gamma-InSe (space group R3m) by r2SCAN+rVV10 with independent particles and HSE06's gap, at long wavelengths -> long-wave birefringence by independent particles 0.182, long-wave refractive index by independent particles 2.75
alpha-SSn (space group Pnma), T/K = 300 by r2SCAN+rVV10 -> median speed (heat carriers along the worst direction) 1.1 km/s, median lifetime (heat carriers along the worst direction) 8.9 ps
LaGeF (space group Cmcm) by DFT-r2SCAN -> elastic constant (C11) 140 GPa, elastic constant (C12) 66.0 GPa, elastic constant (C13) 52.7 GPa, elastic constant (C22) 119 GPa, elastic constant (C23) 65.1 GPa, elastic constant (C33) 171 GPa
F2O3Tc2 (space group P-1) by DFT-r2SCAN -> nearest neighbours (Tc–O) 1.85 Å, nearest neighbours (Tc–F) 2.04 Å
monoclinic SrGeO3 (10-1) on a rhombohedral Bi2GeTe4 (0001) substrate by r2SCAN+rVV10 with HSE06 band edges -> valence offset (film less substrate) -2.96 eV, conduction offset (film less substrate) 1.97 eV
CaGa5La4 (space group P4/mmm) by DFT-r2SCAN -> reflectance (450 nm) 62 %, reflectance (550 nm) 64 %, reflectance (633 nm) 61 %, reflectance (650 nm) 62 %
O12Pb4TiZr3 (space group P1), N at the O position, site 1a: 0.03 0.38 0.02 by r2SCAN with HSE06 band edges (remark: further charges may be stable) -> transition level above valence band (+3/-1) 1.21 eV, transition level below conduction band (+3/-1) 2.76 eV
B2HfTa2 (space group P4/mbm) by DFT-r2SCAN -> density 14.28 g/cm³, energy above competing phases 130 meV/atom, cohesive energy 7.51 eV/atom, states at Fermi level 0.47 per eV per atom